DFT results

We ran GGA-PBEsol on Ca2YLuCo4Ge4 (space group C2/m, no. 12) and found that its unit cell volume is 427.5 Å³ and its number of formula units Z is 2.

We ran HSE on KCdCl2Br (space group P4/mmm, no. 123) and found that its unit cell volume is 150.1 Å³ and its number of atoms in the cell is 5.

When the potassium iron arsenide K2Fe3As4 (space group Ibam, no. 72) is calculated with r²SCAN, the unit cell volume (Z = 4) is 843.1 Å³.

When the Ba-Mg-Al compound BaMgAl3 (space group I-4m2, no. 119) is calculated with HSE, the unit cell volume is 250.5 Å³, the number of formula units Z is 2 and the volume per atom is 25.05 Å³.

We ran r2SCANh on the aluminum phosphide AlP (space group P42/mnm, no. 136) and found that its unit cell volume is 171.3 Å³ and its number of formula units Z is 4.

When SmI3 (space group Cmcm) is calculated with r2SCAN+rVV10, the unit cell volume is 593.6 Å³, the number of formula units Z is 4 and the volume per atom is 37.10 Å³.

We ran HSE on Be2Hf (space group Cmmm) and found that its unit cell volume is 78.62 Å³, its number of atoms in the cell is 6 and its volume per atom is 13.10 Å³.

We ran r²SCAN on the titanium tin oxide Ti6Sn2O (space group P-3m1, no. 164) and found that its unit cell volume (Z = 1) is 144.3 Å³.

When ErFeGe2O7 (space group C2/m, no. 12) is calculated with PBE+U, the unit cell volume (Z = 4) is 561.0 Å³ and the volume per atom is 12.75 Å³.

When tetragonal spinel CuFe2O4 is calculated with HSE, the unit cell volume is 296.0 Å³ and the number of atoms in the cell is 28.

When the gadolinium ruthenium boride Gd2RuB6 (space group Pbam, no. 55) is calculated with r²SCAN, the unit cell volume is 393.8 Å³, the number of atoms in the cell is 36 and the volume per atom is 10.94 Å³.

When the Nb-V-Ta compound NbVTa2 (space group Fm-3m, no. 225) is calculated with HSE, the unit cell volume (16 atoms) is 268.9 Å³.

We ran GGA-PBEsol on CaGeSe2 (space group Fd-3m) and found that its unit cell volume (Z = 16) is 1521 Å³.

We ran GGA-PBE on the chromium niobium carbide CrNbC2 (space group R-3m, no. 166) and found that its unit cell volume (hexagonal axes) is 120.5 Å³ and its number of formula units Z is 3.

When W3SiGe5 (space group C2, no. 5) is calculated with SG4, the unit cell volume is 263.3 Å³ and the number of formula units Z is 2.

When the rubidium barium tantalum oxide RbBa2TaO5 (space group Immm, no. 71) is calculated with r²SCAN, the unit cell volume is 320.2 Å³ and the number of formula units Z is 2.

When the lanthanum iron silicide LaFeSi (space group P4/nmm, no. 129) is calculated with HSE, the unit cell volume (Z = 2) is 122.7 Å³ and the volume per atom is 20.45 Å³.

When VNbN2 (space group P-6m2) is calculated with GGA-PBEsol, the unit cell volume (4 atoms) is 38.19 Å³.

When the Y-Sc-Pt compound YScPt (space group P4/nmm, no. 129) is calculated with HSE, the unit cell volume is 140.2 Å³, the number of formula units Z is 2 and the volume per atom is 23.37 Å³.

When MnScHf2N4 (space group P4/mmm) is calculated with r²SCAN, the unit cell volume is 89.52 Å³ and the number of atoms in the cell is 8.

We ran r²SCAN on BaPdSi3 (space group I4mm) and found that its unit cell volume is 199.4 Å³ and its number of formula units Z is 2.

We ran GGA-PBEsol on Sn3Ge4C3 (space group Cm) and found that its unit cell volume (20 atoms) is 373.4 Å³.

We ran r²SCAN on the magnesium zinc selenide Mg3ZnSe4 (space group Cmmm, no. 65) and found that its unit cell volume is 320.3 Å³ and its number of formula units Z is 2.

When the zirconium tungsten silicide ZrWSi (space group P-62m, no. 189) is calculated with GGA-PBEsol, the unit cell volume (Z = 3) is 148.1 Å³.

We ran r²SCAN on the yttrium tin silicide Y5SnSi2 (space group I4/mcm, no. 140) and found that its unit cell volume is 829.4 Å³ and its number of atoms in the cell is 32.

When the nickel manganese titanium oxide NiMn2TiO6 (space group R3, no. 146) is calculated with GGA-PBEsol, the unit cell volume (hexagonal axes, Z = 3) is 292.8 Å³ and the volume per atom is 9.761 Å³.

When Pb2SeTe (space group P-6m2, no. 187) is calculated with GGA-PBEsol, the unit cell volume is 459.1 Å³ and the number of formula units Z is 3.

When RbSbSiO5 (space group Pna21, no. 33) is calculated with r²SCAN, the unit cell volume is 926.7 Å³, the number of formula units Z is 8 and the volume per atom is 14.48 Å³.

When the Sc-Ni-Ag compound Sc12Ni6Ag (space group Im-3, no. 204) is calculated with r²SCAN, the unit cell volume (38 atoms) is 724.7 Å³ and the volume per atom is 19.07 Å³.

When BaHoAgSe2S (space group Cmcm, no. 63) is calculated with r2SCAN+rVV10, the unit cell volume is 607.9 Å³ and the number of atoms in the cell is 24.

We ran PET-OMAD-S (machine-learned potential) on the titanium gallium nitride TiGaN2 (space group P4/mmm, no. 123) and found that its unit cell volume is 37.84 Å³ and its number of formula units Z is 1.

We ran MACE-MPA-0 (machine-learned potential) on SnGeTe2 (space group P4/mmm) and found that its unit cell volume is 119.7 Å³ and its number of formula units Z is 1.